Computed values

Formula & Space group & Functional & Remark & Energy of formation [eV/atom] \\
\hline
monoclinic Sc6CN2S3 & C2/m & DFT (r2SCAN) & - & -1.94 \\
rhombohedral intermetallic MnFe2Co2 & R-3m & DFT (r2SCAN) & - & -0.14 \\
InGaAl2N4 & R3m & DFT (PBEsol) & - & -0.79 \\
orthorhombic Li7N2Br & Cmmm & DFT (r2SCAN) & - & -0.71 \\
Ag2CdGeS4 & I-4 & BLYP & doubtful: it includes the strain energy of another functional's geometry & -0.34 \\
orthorhombic intermetallic CoNi3 & Pmmn & DFT (r2SCAN) & - & 0.02 \\
Hf2FeCu & P4/mmm & AM05 & - & -0.22 \\
orthorhombic intermetallic Ti4RuNiAl6 & Imm2 & MACE-MPA-0 (machine-learned potential) & - & -0.46 \\
orthorhombic YbCmS3 & Cmcm & DFT (r2SCAN) & - & -2.15 \\
cubic zirconium gallium carbide Zr3GaC & Pm-3m & r²SCAN-L & - & -0.59 \\
tetragonal La2Rh4Ge3P & P-4m2 & DFT (r2SCAN) & - & -1.01 \\
monoclinic intermetallic NiPtAu2Sn6 & P21/c & DFT (r2SCAN) & - & -0.17 \\